At the r2SCAN+rVV10 level, C3H7N3O3S (P21/c) shows a C 2p orbital occupancy per atom of 2.8, a barycentre of the filled part of the C 2p band referenced to the valence band edge E_v of -4.62 eV, a H 1s orbital occupancy per atom of 0.6, a barycentre of the filled part of the H 1s band referenced to the valence band edge E_v of -6.05 eV, an O 2p orbital occupancy per atom of 4.9 and a barycentre of the filled part of the O 2p band referenced to the valence band edge E_v of -2.18 eV. According to DFT-r2SCAN, ScMgCu2 (P4/mmm) has a DOS(E_F) of 0.51 per eV per atom. According to DFT-HSE06, Sn2Ge2SeTe3 (Pm) (ε_[010] = -0.8%, uniaxial) has a theoretical min. direct gap of 0.967 eV. At the r2SCAN+rVV10 level, Cu3Sn4I (R-3m) shows a density of 7.35 g/cm3, a cohesive energy (E_coh) of 3.44 eV per atom and a Fermi-level density of states of 0.367 per eV per atom. At the DFT-r2SCAN level, Cu2ZnSiTe2Se2 (C2) (remark: signs depend on the cell's orientation) shows a r32 of 4.10 pm/V, a r43 of 3.91 pm/V, a r41 of 3.23 pm/V, a r52 of 2.66 pm/V, a r63 of 2.65 pm/V and a r22 of 2.26 pm/V. At the r2SCAN+rVV10 level, CeMo2O8 (P-3m1) shows a hole effective mass in the ab plane of 3.3 m0 and a hole effective mass along [001] of 4.7 m0. At the r2SCAN+U level, YBi2NiO6 (R3) shows a formation enthalpy of -1.82 eV per atom. At the DFT-PBEsol level, RaAl2H6 (R3m) shows a direction-averaged hole mass m_h (harmonic mean) of 0.951 m0. According to DFT-r2SCAN, ZnBeS2 (P3m1) has a hole effective mass in the ab plane of 0.85 m0 and a hole effective mass along [001] of 1.9 m0. According to DFT-r2SCAN, Co8Cu (I4/mmm) has a DOS(E_F) of 0.62 per eV per atom. At the anisotropic Eliashberg theory in r2SCAN level, Ac3Os (C2/m) shows a superconducting transition temperature from anisotropic Eliashberg theory with the r2SCAN functional of 0.6 K. According to DFT-r2SCAN, CrCo5 (Amm2) has a plasma energy ħω_p of 4.68 eV, an RMS Fermi velocity of 3.26 ×10⁵ m/s, a product of resistivity and mean free path of 7.77 ×10⁻¹⁶ Ω m², a plasma frequency along the direction where it is lowest of 3.42 eV, an ω_p,max of 5.31 eV and a figure of merit ρλ along the optimal transport axis of 6.17 ×10⁻¹⁶ Ω m².